DFT results

[r2SCAN] V2O5 [#12], element: Li: average binding energy of interstitial Li = 3.74 eV, mean lithium intercalation potential = 3.74 V, relative volume change on filling with lithium = 0.4 %, number of Li atoms inserted per formula unit = 0.5, energy of the Li-filled structure relative to competing phases = 19 meV per atom